Computed values

ordered ZnSe0.2Te0.8 (space group Cm) (+2% [001] uniaxial strain) was studied in r2SCAN, where its maximum distance from Te to its first-shell neighbors equals 2.680 Å and its average strain perpendicular to the loading direction equals -0.432 %.

ordered Sn0.2Ge0.8Te (space group Cm) (-2% [100] uniaxial strain) was studied in PBEsol, where its maximum distance from Te to its first-shell neighbors equals 3.283 Å and its average strain perpendicular to the loading direction equals 1.010 %.